PdPtNiGa (P4/nmm) by PBEsol → volume of the conventional unit cell 107.1 Å³, number of formula units Z 2
LuAuGe (P6_3mc) by r2SCAN → volume of the conventional unit cell 120.2 Å³, number of atoms in the cell 6
NbIrZn (P-6m2) by GAM → volume of the conventional unit cell (3 atoms) 46.48 Å³
Zr4AlSnC2 (P-6m2) by r2SCAN → volume of the conventional unit cell 141.8 Å³, number of formula units Z 1
14H-SiC by PBEsol → volume of the conventional unit cell (Z = 14) 289.4 Å³, volume per atom 10.34 Å³
HfZrTa4Al2C8 (P1) by PBEsol → volume of the conventional unit cell 176.4 Å³, number of formula units Z 1
ScCuIn (F-43m) by PBEsol → volume of the conventional unit cell (Z = 4) 237.7 Å³
HfTiCSi (Pmc21) by PET-MAD-S 1.6 (machine-learned potential) → volume of the conventional unit cell (Z = 2) 104.6 Å³
α-ZrSi (Pnma) by PBEsol → volume of the conventional unit cell (8 atoms) 138.5 Å³
IrAg2Co3 (P2/m) by PBEsol → volume of the conventional unit cell (6 atoms) 79.53 Å³
GaS (R-3m) by r2SCAN+rVV10 → volume of the conventional unit cell (hexagonal axes) 259.3 Å³, number of atoms in the cell 12, volume per atom 21.61 Å³
SrAl2Si2 (P-3m1) by PET-OMat-S (machine-learned potential) → volume of the conventional unit cell 114.4 Å³, number of atoms in the cell 5